At the r2SCAN+rVV10 level, a self-trapped electron in Cu2MgSiTe4 [I-42m] (remark: no self-trapped carrier was found) shows an energy gain of the trapped state over the delocalized state of 0.00 eV.
According to r2SCAN+rVV10, an excess electron self-trapped as a small polaron in V$_2$O$_5$ [Pnma, #62] has an energy gain of the trapped state over the delocalized state of 0.22 eV, an E$_c$ − E$_t$ of 0.70 eV and a lattice deformation energy of 0.48 eV.
At the r2SCAN+rVV10 level, an excess electron self-trapped as a small polaron in C$_6$H$_{12}$O$_2$ [P-1, #2] shows an energy gain of the trapped state over the delocalized state of 0.90 eV, an E$_c$ − E$_t$ of 2.55 eV, a lattice deformation energy of 1.65 eV and a hopping activation energy E$_a$ of 0.57 eV.
At the r2SCAN+rVV10 level, a self-trapped hole in C10H8CdN6S2 [Cmce] shows an energy gain of the trapped state over the delocalized state of 0.56 eV, an E$_t$ − E$_v$ of 1.42 eV and a lattice deformation energy of 0.86 eV.